| Compound | Space group | System | Theory | Result |
|---|---|---|---|---|
| AuAlSnSe4 | I-4, no. 82 | - | r2SCAN meta-GGA | median energy of the optical transitions 4.415 eV |
| NaGaO2 | R-3m | - | WC | median energy of the optical transitions 7.157 eV |
| Mg3CdS4 | P-43m | - | G0W0+BSE | median energy of the optical transitions 6.957 eV |
| GeSe2 | I-42d, no. 122 | - | r2SCAN meta-GGA | median energy of the optical transitions 5.027 eV |
| 4H-SnS2 | - | under 6 GPa | rev-vdW-DF2 | median energy of the optical transitions 4.567 eV |
| Ge2ZrSnO6 | P4/mmm | - | MS1 | median energy of the optical transitions 4.686 eV |
| LaHfSbO6 | P312 | +0.5% biaxial strain in the (11-20) plane | r2SCAN meta-GGA | median energy of the optical transitions 9.401 eV; energy relative to the unstrained cell 0.325 meV/atom; mean in-plane stress, positive in tension 0.964 GPa |
| downeyite (SeO2) | - | - | rev-vdW-DF2 | median energy of the optical transitions 6.199 eV |